Simulation summary

Task: estimate the r2SCAN meta-GGA result for the 119Sn Mössbauer spectrum of ZrPtSn in No. 216.
Answer: Sn IS vs. CaSnO<sub>3</sub> or SnO<sub>2</sub> 1.49 mm/s and Mössbauer quadrupole splitting of tin 0.00 mm/s

Q: What does r2SCAN meta-GGA give for Ca<sub>3</sub>YAu<sub>4</sub> in No. 229?
A: The plasma frequency is 6.07 eV, the Fermi-surface rms average of v<sub>F</sub> is 7.20 ×10⁵ m/s and the electrical resistivity times electron MFP is 10.2 ×10⁻¹⁶ Ω m².